Sr2Fe2OS2F2 (space group I4/mmm) / r²SCAN / total spin moment: 0.00 μB/formula unit
CaMnBi$_2$ (space group P4/nmm) / r2SCAN+rVV10 / total spin moment: 0.00 μB/formula unit
CoAgAl$_5$ (space group R3m) / MVS (remark: another spin order may be lower) / total spin moment: 0.94 μB/formula unit
UCuAs2 (space group P4/nmm) / r²SCAN (remark: other calculations of this phase find no net moment) / total spin moment: 2.34 μB/formula unit
Na2Nb3B12 (space group R-3m) / GGA-PBE / total spin moment: 0.00 μB/formula unit
Bi$_8$Zn$_{16}$NbV$_7$O$_{48}$ (space group P1) / r²SCAN / total spin moment: 0.00 μB/formula unit
CaFe$_6$Bi$_2$ (space group P3m1) / GGA-PBE (remark: another spin order may be lower) / total spin moment: 15.56 μB/formula unit
LaZnPO (space group P4/nmm) / HSE / total spin moment: 0.00 μB/formula unit
CoTi (space group P$\bar{3}$m1) / rVV10 (remark: another spin order may be lower) / total spin moment: 1.36 μB/formula unit
Sr2Si3 (space group P21/m) / r²SCAN / total spin moment: 0.00 μB/formula unit
CdI2-type cobalt bromide / r2SCAN+rVV10 (remark: other calculations of this phase find no net moment) / total spin moment: 3.0 μB/formula unit
LaMgO(BO$_3$) (space group Pnma) / HSE / total spin moment: 0.00 μB/formula unit
trimanganese silicide (space group Pm$\bar{3}$n) / WC (remark: other calculations of this phase find no net moment) / total spin moment: 1.42 μB/formula unit
LiTlI$_2$ (space group I4/mcm) / r2SCAN+rVV10 / total spin moment: 0.00 μB/formula unit
double perovskite Ca$_2$FeWO$_6$ / r2SCAN+U / total spin moment: 0.00 μB/formula unit
SrHgPb (space group P3m1) / r²SCAN / total spin moment: 0.00 μB/formula unit
Ta$_7$TeS$_{13}$ (space group R3) / r2SCAN+rVV10 (remark: the magnetic order is undecided) / total spin moment: 4.64 μB/formula unit
BaSrAu4O4 (space group I-4m2) / r2SCAN+rVV10 / total spin moment: 0.00 μB/formula unit
divanadium phosphide (space group Pnnm) / r²SCAN / total spin moment: 0.00 μB/formula unit
Pt$_2$Co$_3$Cu$_3$ (space group C222) / PBEsol+SOC (remark: another spin order may be lower) / total spin moment: 5.59 μB/formula unit
TiMnSb (space group Pnma) / r²SCAN / total spin moment: 2.02 μB/formula unit
Tl2TeCl6 (space group P21/c) / GGA-PBE / total spin moment: 0.00 μB/formula unit
Cs$_4$I$_3$Cl (space group Pmmm) / r2SCAN+rVV10 / total spin moment: 0.00 μB/formula unit
Mn3Fe8Si5 (space group Pm-3m) / r²SCAN (remark: other calculations of this phase find no net moment) / total spin moment: 9.00 μB/formula unit
HgZn$_3$Se$_4$ (space group Pmn2$_1$) / HSEsol / total spin moment: 0.00 μB/formula unit
Sr$_6$NiGa (space group Amm2) / r²SCAN / total spin moment: 0.00 μB/formula unit
B$_2$O$_2$NH (space group Cc) / HSE / total spin moment: 0.00 μB/formula unit
Mn$_7$Ni (space group Im$\bar{3}$m) / GGA-PBEsol (remark: another spin order may be lower) / total spin moment: 3.13 μB/formula unit
LiCuPO$_3$F (space group Pnma) / HSE / total spin moment: 0.00 μB/formula unit
Co$_5$Ir (space group C2/m) / r²SCAN / total spin moment: 10.39 μB/formula unit
Hf$_4$CrCN$_4$ (space group I4mm) / r²SCAN (remark: another spin order may be lower) / total spin moment: 3.13 μB/formula unit
Ge$_3$WN$_4$ (space group P3m1) / r²SCAN / total spin moment: 0.00 μB/formula unit